Computed values

| Crystal | Symmetry | Functional | Remark | Bulk/shear modulus ratio | Longitudinal wave velocity [km s⁻¹] | S-wave velocity V_S [km s⁻¹] | Average elastic wave velocity v_m [km s⁻¹] | Debye characteristic temperature [K] | Minimum lattice thermal conductivity [W/mK] |
|---|---|---|---|---|---|---|---|---|---|
| Sc2NiSi | P21/m, no. 11 | r²SCAN | metallic, and in good metals electrons carry most of the heat | 1.79 | 6.47 | 3.66 | 4.07 | 467 | 1.1 |
| PrAsS | Pnma | r²SCAN | metallic, and in good metals electrons carry most of the heat | 1.55 | 5.04 | 2.96 | 3.28 | 342 | 0.75 |
| HgZrF6 | Fm-3m, no. 225 | r²SCAN | - | 5.01 | 4.61 | 1.83 | 2.08 | 228 | 0.63 |
| RhCu3Al6 | P3m1, no. 156 | r²SCAN | metallic, and in good metals electrons carry most of the heat | 1.50 | 6.84 | 4.06 | 4.50 | 546 | 1.4 |
| BaMgCr2O8 | P-3m1, no. 164 | r²SCAN | - | 2.26 | 5.40 | 2.85 | 3.18 | 381 | 1.0 |
| La3CS2 | C2/c, no. 15 | r²SCAN | metallic, and in good metals electrons carry most of the heat | 1.77 | 5.09 | 2.89 | 3.21 | 330 | 0.72 |
| Sc3HfIr2 | Pmc21 | r²SCAN | metallic, and in good metals electrons carry most of the heat | 4.25 | 3.79 | 1.60 | 1.81 | 199 | 0.53 |
| CaAu6Zn | P4/mmm, no. 123 | r²SCAN | metallic, and in good metals electrons carry most of the heat | 6.22 | 3.12 | 1.13 | 1.29 | 141 | 0.41 |